Computed values

Task: estimate the mBJ result for beta-AgGaO2 (+5.4% [001]/[010] shear strain).
Answer: lowest photon energy hν with α ≥ 10 μm⁻¹ 4.524 eV, reflectance (589 nm) 9.210 %, refractive index at 589 nm 1.866, extinction coefficient κ (λ = 589 nm) 0.083, refractive index at 193 nm 1.861 and extinction coefficient κ (λ = 193 nm) 0.401

Q: What does MS1 give for MgGa2SnN4 in Fmm2, orthorhombic?
A: The lowest photon energy hν with α ≥ 10 μm⁻¹ is 3.045 eV, the reflectance (589 nm) is 18.74 %, the refractive index at 589 nm is 2.498, the extinction coefficient κ (λ = 589 nm) is 0.247, the refractive index at 193 nm is 2.601 and the extinction coefficient κ (λ = 193 nm) is 1.089.

Task: estimate the PBEsol result for SrPbHf2O6 in Imm2, orthorhombic (under biaxial strain of -1.5% in the (100) plane).
Answer: lowest photon energy hν with α ≥ 10 μm⁻¹ 3.881 eV, reflectance (589 nm) 17.94 %, refractive index at 589 nm 2.470, extinction coefficient κ (λ = 589 nm) 0.000, refractive index at 193 nm 2.408 and extinction coefficient κ (λ = 193 nm) 1.861

Task: estimate the BEEF-vdW result for CaPbMoO5 in Imm2, orthorhombic.
Answer: lowest photon energy hν with α ≥ 10 μm⁻¹ 2.693 eV, reflectance (589 nm) 17.57 %, refractive index at 589 nm 2.444, extinction coefficient κ (λ = 589 nm) 0.000, refractive index at 193 nm 2.457 and extinction coefficient κ (λ = 193 nm) 1.222

Q: What does DD-r²SCANH give for LaBiAl2O6 in P-3m1?
A: The lowest photon energy hν with α ≥ 10 μm⁻¹ is 5.736 eV, the reflectance (589 nm) is 12.17 %, the refractive index at 589 nm is 2.071, the extinction coefficient κ (λ = 589 nm) is 0.000, the refractive index at 193 nm is 2.731 and the extinction coefficient κ (λ = 193 nm) is 0.698.

Task: estimate the HSE06 result for In4AlP4Sb in Imm2, orthorhombic.
Answer: lowest photon energy hν with α ≥ 10 μm⁻¹ 2.506 eV, reflectance (589 nm) 30.74 %, refractive index at 589 nm 3.466, extinction coefficient κ (λ = 589 nm) 0.270, refractive index at 193 nm 1.438 and extinction coefficient κ (λ = 193 nm) 2.595

Q: What does HSE06 give for LiO in P4_2/mnm, tetragonal?
A: The lowest photon energy hν with α ≥ 10 μm⁻¹ is 6.257 eV, the reflectance (589 nm) is 4.239 %, the refractive index at 589 nm is 1.518, the extinction coefficient κ (λ = 589 nm) is 0.000, the refractive index at 193 nm is 1.695 and the extinction coefficient κ (λ = 193 nm) is 0.218.

Q: What does HSE06 give for CuAu-ordered CuInS2?
A: The lowest photon energy hν with α ≥ 10 μm⁻¹ is 2.888 eV, the reflectance (589 nm) is 20.00 %, the refractive index at 589 nm is 2.605, the extinction coefficient κ (λ = 589 nm) is 0.166, the refractive index at 193 nm is 2.422 and the extinction coefficient κ (λ = 193 nm) is 1.412.
Experiment gives CuInS2 (chalcopyrite, I-42d) a refractive index of 2.6.

Q: What does PBEsol give for NaCdF3 in R3c, rhombohedral (+1% uniaxial strain parallel to [11-20])?
A: The lowest photon energy hν with α ≥ 10 μm⁻¹ is 4.820 eV, the reflectance (589 nm) is 4.416 %, the refractive index at 589 nm is 1.532, the extinction coefficient κ (λ = 589 nm) is 0.000, the refractive index at 193 nm is 1.612 and the extinction coefficient κ (λ = 193 nm) is 0.487.

Task: estimate the MS-B86bl result for cubic perovskite KCdF3.
Answer: lowest photon energy hν with α ≥ 10 μm⁻¹ 5.463 eV, reflectance (589 nm) 3.757 %, refractive index at 589 nm 1.481, extinction coefficient κ (λ = 589 nm) 0.000, refractive index at 193 nm 1.711 and extinction coefficient κ (λ = 193 nm) 0.404
Experimentally, KCdF3 (Pnma) has a refractive index of 1.46 (at 589 nm).

Task: estimate the CAM-B3LYP result for LiCa2NS in P4/mmm.
Answer: lowest photon energy hν with α ≥ 10 μm⁻¹ 6.360 eV, reflectance (589 nm) 10.73 %, refractive index at 589 nm 1.974, extinction coefficient κ (λ = 589 nm) 0.000, refractive index at 193 nm 2.654 and extinction coefficient κ (λ = 193 nm) 0.185

Task: estimate the HSE06 result for AlGaTe3 in Pmm2, orthorhombic (superlattice with a 2 + 2 repeat).
Answer: lowest photon energy hν with α ≥ 10 μm⁻¹ 3.214 eV, reflectance (589 nm) 22.16 %, refractive index at 589 nm 2.779, extinction coefficient κ (λ = 589 nm) 0.001, refractive index at 193 nm 1.779 and extinction coefficient κ (λ = 193 nm) 2.181

Task: estimate the mBEEF result for Au2BiScSe4 in Amm2, orthorhombic.
Answer: lowest photon energy hν with α ≥ 10 μm⁻¹ 1.478 eV, reflectance (589 nm) 40.70 %, refractive index at 589 nm 3.933, extinction coefficient κ (λ = 589 nm) 1.482, refractive index at 193 nm 1.614 and extinction coefficient κ (λ = 193 nm) 1.505

Q: What does evGW0@r²SCAN give for InAlGa3Sb5 in Cm?
A: The lowest photon energy hν with α ≥ 10 μm⁻¹ is 2.124 eV, the reflectance (589 nm) is 39.31 %, the refractive index at 589 nm is 4.314, the refractive index at 193 nm is 1.003 and the extinction coefficient κ (λ = 193 nm) is 2.606.

Q: What does HSE06 give for Ba3GeO4 in P4/mmm, tetragonal?
A: The lowest photon energy hν with α ≥ 10 μm⁻¹ is 3.321 eV, the reflectance (589 nm) is 14.07 %, the refractive index at 589 nm is 2.149, the extinction coefficient κ (λ = 589 nm) is 0.296, the refractive index at 193 nm is 2.063 and the extinction coefficient κ (λ = 193 nm) is 0.915.

Task: estimate the r2SCAN result for Mg2Hg2BeZn3S8 in Pm.
Answer: lowest photon energy hν with α ≥ 10 μm⁻¹ 3.257 eV, reflectance (589 nm) 19.08 %, refractive index at 589 nm 2.540, extinction coefficient κ (λ = 589 nm) 0.153, refractive index at 193 nm 2.594 and extinction coefficient κ (λ = 193 nm) 1.414

Task: estimate the WC result for alpha-NaAlO2 in R-3m.
Answer: lowest photon energy hν with α ≥ 10 μm⁻¹ 5.706 eV, reflectance (589 nm) 7.535 %, refractive index at 589 nm 1.757, extinction coefficient κ (λ = 589 nm) 0.000, refractive index at 193 nm 1.996 and extinction coefficient κ (λ = 193 nm) 0.234
In the lab, NaAlO2 (Pna21) shows a refractive index of 1.566 (at 589 nm).

Task: estimate the PBEsol result for Ba2ZnMoO6 in Fm-3m.
Answer: lowest photon energy hν with α ≥ 10 μm⁻¹ 2.655 eV, reflectance (589 nm) 20.72 %, refractive index at 589 nm 2.671, extinction coefficient κ (λ = 589 nm) 0.000, refractive index at 193 nm 2.356 and extinction coefficient κ (λ = 193 nm) 0.821

Q: What does TASK give for Al3Ga3N5P in P1, triclinic?
A: The lowest photon energy hν with α ≥ 10 μm⁻¹ is 4.791 eV, the reflectance (589 nm) is 15.55 %, the refractive index at 589 nm is 2.303, the extinction coefficient κ (λ = 589 nm) is 0.000, the refractive index at 193 nm is 2.857 and the extinction coefficient κ (λ = 193 nm) is 1.038.

Q: What does r2SCAN give for Ba3ZnSe4 in R-3c, rhombohedral (+1.6% [0001] uniaxial strain, lateral dimensions fixed)?
A: The lowest photon energy hν with α ≥ 10 μm⁻¹ is 3.356 eV, the reflectance (589 nm) is 18.39 %, the refractive index at 589 nm is 2.502, the extinction coefficient κ (λ = 589 nm) is 0.000, the refractive index at 193 nm is 2.002 and the extinction coefficient κ (λ = 193 nm) is 2.019.

Task: estimate the HSE12s result for Ge3Cl2Br4 in P-3m1, trigonal.
Answer: lowest photon energy hν with α ≥ 10 μm⁻¹ 3.889 eV, reflectance (589 nm) 18.32 %, refractive index at 589 nm 2.497, extinction coefficient κ (λ = 589 nm) 0.000, refractive index at 193 nm 2.156 and extinction coefficient κ (λ = 193 nm) 2.165

Q: What does r2SCAN give for Ni2In-type SrF2 in P6_3/mmc, hexagonal (at p = 12 GPa)?
A: The lowest photon energy hν with α ≥ 10 μm⁻¹ is 8.664 eV, the reflectance (589 nm) is 5.279 %, the refractive index at 589 nm is 1.597, the extinction coefficient κ (λ = 589 nm) is 0.000, the refractive index at 193 nm is 1.712 and the extinction coefficient κ (λ = 193 nm) is 0.000.
Measurements on SrF2 (Fm-3m) at ambient pressure find a refractive index of 1.43 (single crystal, at 1064 nm).

Q: What does mTASK give for SrCdBiH in P4/nmm, tetragonal?
A: The lowest photon energy hν with α ≥ 10 μm⁻¹ is 2.455 eV, the reflectance (589 nm) is 32.33 %, the extinction coefficient κ (λ = 589 nm) is 0.096, the refractive index at 193 nm is 0.866 and the extinction coefficient κ (λ = 193 nm) is 1.886.

Task: estimate the r2SCAN result for LaYTa2O8 in P2, monoclinic.
Answer: lowest photon energy hν with α ≥ 10 μm⁻¹ 5.026 eV, reflectance (589 nm) 13.72 %, refractive index at 589 nm 2.176, extinction coefficient κ (λ = 589 nm) 0.000, refractive index at 193 nm 2.507 and extinction coefficient κ (λ = 193 nm) 1.035

Task: estimate the HLE17 result for AlSCl in R3m, rhombohedral.
Answer: lowest photon energy hν with α ≥ 10 μm⁻¹ 5.816 eV, reflectance (589 nm) 9.514 %, refractive index at 589 nm 1.892, extinction coefficient κ (λ = 589 nm) 0.000, refractive index at 193 nm 2.780 and extinction coefficient κ (λ = 193 nm) 0.334

Task: estimate the BEEF-vdW result for Sr2GeO4 in I4/mmm, tetragonal.
Answer: lowest photon energy hν with α ≥ 10 μm⁻¹ 3.646 eV, reflectance (589 nm) 12.63 %, refractive index at 589 nm 2.102, extinction coefficient κ (λ = 589 nm) 0.000, refractive index at 193 nm 2.461 and extinction coefficient κ (λ = 193 nm) 0.960

Q: What does r2SCAN give for KCO2H in Cmcm, orthorhombic (under biaxial strain of -1% in the (100) plane)?
A: The lowest photon energy hν with α ≥ 10 μm⁻¹ is 6.032 eV, the reflectance (589 nm) is 4.852 %, the refractive index at 589 nm is 1.565, the extinction coefficient κ (λ = 589 nm) is 0.000, the refractive index at 193 nm is 2.015 and the extinction coefficient κ (λ = 193 nm) is 0.688.

Q: What does r²SCAN+D3(BJ) give for PF3 in Ama2, orthorhombic?
A: The lowest photon energy hν with α ≥ 10 μm⁻¹ is 6.437 eV, the reflectance (589 nm) is 3.592 %, the refractive index at 589 nm is 1.468, the extinction coefficient κ (λ = 589 nm) is 0.000, the refractive index at 193 nm is 2.188 and the extinction coefficient κ (λ = 193 nm) is 0.121.